First-principles data

HPTi (F-43m, No. 216) / BLYP / formation energy from the elements: -0.21 eV per atom
Co6Pd5 (P-1, No. 2) / DFT-r2SCAN / elastic shear modulus: 46 GPa / Young's modulus E: 127 GPa
Cl3Gd2H2I (P3m1, No. 156) / r²SCAN+rVV10 / band center ε_5p − E_VBM of occupied I states: -1.66 eV / Cl 3p PDOS per atom integrated over occupied states: 5.4 / band center ε_3p − E_VBM of occupied Cl states: -3.33 eV
C in place of As at the interface of Pd(001) on GaAs(001), 1.56×10¹⁴ per cm² / DFT-r2SCAN (remark: an idealized interface; this method failed its lab check on Si and Ge) / electron Schottky barrier height: 0.71 eV / p-type Schottky barrier height: 0.25 eV